DFT results

compound & space group & system & method & remark & E_surf [J/m2] \\
\hline
BaPd3Sn intermetallic & Imma, no. 74 & (101)-oriented surface & DFT (r2SCAN) & - & 0.96 \\
(021) Ag2SiS3 surface & Cc, no. 9 & - & DFT (r2SCAN) & - & 0.38 \\
(011) Rb7Ce3GdMnS12 surface & C2, no. 5 & - & r2SCAN+rVV10 & may be polar & 0.54 \\
VRu3 & Pm-3m & (211) surface & DFT (PBEsol) & - & 3.03 \\
sodium zinc indium telluride (NaZn2InTe4) & I-4, no. 82 & (103)-oriented surface & DFT (r2SCAN) & - & 0.31 \\
(100) CuS2Br6 surface & P-1, no. 2 & - & r2SCAN+rVV10 & - & 0.17 \\
epsilon-NbN & P63/mmc & (10-12) surface & DFT (r2SCAN) & - & 1.68 \\
Y5Mg4Pd intermetallic & P4/mmm, no. 123 & (101)-oriented surface, terminated by YMg over YMg and YPd & DFT (r2SCAN) & - & 1.11 \\
VFe5CoPd intermetallic & P4/mmm, no. 123 & (100)-oriented surface & DFT (r2SCAN) & - & 2.29 \\
hafnium copper germanide (Hf4CuGe4) & C2/m, no. 12 & (11-2)-oriented surface & DFT (r2SCAN) & - & 1.39 \\
Pt2Mo-type VNi2 & Immm & (001) surface, ending in Ni over V & DFT (r2SCAN) & - & 3.02 \\
Co3Ni7 intermetallic & C2/m, no. 12 & (510)-oriented surface & DFT (r2SCAN) & - & 2.18 \\
gadolinium iridium oxide (Gd2IrO6) & P2_12_12_1, no. 19 & (010)-oriented surface, terminated by Gd over O & DFT (r2SCAN) & - & 1.20 \\
Nb2N3 & Ia-3 & (111) surface & DFT (r2SCAN) & - & 1.09 \\
niobium platinum sulfide (Nb2Pt3S8) & Pbam, no. 55 & (210)-oriented surface & r2SCAN+rVV10 & may be polar & 0.49 \\
Mn2Fe & C2/c & (001) surface, ending in Mn2Fe over Mn2Fe & DFT (r2SCAN) & - & 1.99 \\
NbCrSi & P-62m & (10-10) surface, 17.1 Å film & DFT (PBEsol) & - & 3.12 \\
ScMn6Sn6 intermetallic & P6/mmm, no. 191 & (10-11)-oriented surface & RPBE & - & 0.90 \\
strontium magnesium arsenide (SrMg2As2) & P-3m1, no. 164 & (10-11)-oriented surface, 6.8-Å-thick slab & DFT (r2SCAN) & - & 0.56 \\
(010) barium calcium tungstate surface & C2/m, no. 12 & 11.8-Å-thick slab & WC & doubtful: it includes the strain energy of another functional's geometry & 1.06 \\
(11-23) Al6TeO12 surface & R-3, no. 148 & - & DFT (r2SCAN) & - & 1.68 \\
Zr2Se5S & Pm & (001) surface & r2SCAN+rVV10 & - & 0.17 \\
Nb2Co3Rh3 intermetallic & Im-3m, no. 229 & (211)-oriented surface & DFT (r2SCAN) & - & 2.60 \\
(0001) Hf2Zr3P2Te4 surface & R-3m, no. 166 & terminated by Te over Hf & r2SCAN+rVV10 & - & 0.18 \\
Hf2NiAg3 intermetallic & P4mm, no. 99 & (110)-oriented surface, 7.2-Å-thick slab & AM05 & doubtful: it includes the strain energy of another functional's geometry & 1.72 \\
vanadium nickel germanide (VNiGe) & Pnma, no. 62 & (112)-oriented surface & DFT (r2SCAN) & - & 1.91 \\
(110) Ca4GeN4 surface & I-4, no. 82 & - & DFT (r2SCAN) & - & 0.28 \\
(111) CaSi2S5 surface & C2/m, no. 12 & - & DFT (r2SCAN) & perhaps lowered by a distortion & 0.13 \\
hafnium chromium silicide (HfCrSi) & Pnma, no. 62 & (102)-oriented surface & DFT (r2SCAN) & - & 2.34 \\
(0001) alpha-gallium germanium telluride surface & - & - & r2SCAN+D4 & - & 0.11 \\
MgZnMnF6 & P-31c & (10-10) surface, ending in ZnF2 (out of MgZnF4) over MgF2 (out of MgZnF4) and Mn2F4 & r2SCAN+U & - & 0.79 \\
Zr2Ir intermetallic & I4/mcm, no. 140 & (211)-oriented surface, terminated by Ir over Zr & DFT (r2SCAN) & - & 1.89 \\